Calculated properties

1. PdGeS3 (C2/m), point defect S(Ge): DFT-HSE06 (remark: further charges may be stable) charge-state transition level (0/+1) referenced to the VBM 1.05 eV, charge-state transition level (0/+1) under the CBM 1.17 eV
2. monoclinic HfO2 (P21/c), S(O)-N(i) pair: DFT-HSE06 (remark: S_O–N_i(+6) may not be converged; S_O–N_i(+5) can rearrange into a lower defect; S_O–N_i(+5) may not be converged; S_O–N_i can rearrange into a lower defect; a level of S_O–N_i may be missing) charge-state transition level (+5/+6) referenced to the VBM 0.78 eV, charge-state transition level (+5/+6) under the CBM 4.91 eV
3. CdSe (P63mc), point defect Se(i): DFT-HSE06 charge-state transition level (+1/+2) referenced to the VBM 0.33 eV, charge-state transition level (+1/+2) under the CBM 1.22 eV, charge-state transition level (0/+1) referenced to the VBM 0.40 eV, charge-state transition level (0/+1) under the CBM 1.15 eV
4. 2H-MoS2, O(S)-V(Mo) pair: DFT-HSE06 (remark: O_S–v_Mo(-3) may not be converged; at or just beyond a band edge in HSE06) charge-state transition level (-3/-2) referenced to the VBM 1.44 eV, charge-state transition level (-3/-2) under the CBM -0.01 eV